Computed values

DFT (PBEsol) gives BePr3PSe4 [P-43m] a unit cell volume (Z = 1) of 237.9 Å³ and a volume per atom of 26.43 Å³.

r2SCAN meta-GGA predicts that potassium cyanamide [I4/mmm] has a unit cell volume (10 atoms) of 243.1 Å³ and a volume per atom of 24.31 Å³.

r2SCAN meta-GGA predicts that LiPbTeF [P4/nmm] has a unit cell volume (Z = 2) of 176.4 Å³.

r2SCAN meta-GGA gives Ca2Au2AsP [P3m1] (remark: doubtful) a unit-cell volume of 129.6 Å³ and a number of formula units Z of 1.

DFT (PBEsol) gives Ag2UO4 [Cmmm] a cell volume (Z = 2) of 224.5 Å³ and a volume per atom of 16.04 Å³.

MACE-MPA-0+D3(BJ) (machine-learned potential) predicts that InGaO3 [Pcca] has a conventional cell volume of 247.1 Å³ and a number of formula units Z of 4.

DFT (PBE) gives β1-trinickel silicide a unit cell volume of 43.12 Å³ and a number of formula units Z of 1.

SevenNet-0 (machine-learned potential) predicts that CrMoAs2 [Pmc2_1] has a unit-cell volume (Z = 2) of 127.4 Å³.

AM05 gives Sc2Co3Al [R-3m] a cell volume V (hexagonal axes) of 247.3 Å³, a number of atoms in the cell of 18 and a volume per atom of 13.74 Å³.

DFT-LDA gives SrAuAs [P-6m2] a volume of the unit cell (3 atoms) of 71.14 Å³.

rVV10 predicts that Sn3Ge2S2Se8 [Cm] has a unit-cell volume of 750.8 Å³ and a number of formula units Z of 2.

PBE+D3(BJ) gives zirconium tetrabromide [P2/c] a unit cell volume of 323.2 Å³, a number of atoms in the cell of 10 and a volume per atom of 32.32 Å³.

HSE06 hybrid DFT gives Ag2CdSiTe4 [I-42m] a cell volume of 507.3 Å³ and a number of atoms in the cell of 16.

r2SCAN meta-GGA predicts that CsGaO2 [Immm] has a volume of the unit cell of 344.5 Å³, a number of atoms in the cell of 16 and a volume per atom of 21.53 Å³.

DFT (PBE) gives AlB2-type tantalum diboride [P6/mmm] a volume of the conventional unit cell (Z = 1) of 27.65 Å³.

TM predicts that TiNbAu [P4/nmm] has a volume of the unit cell (6 atoms) of 102.0 Å³.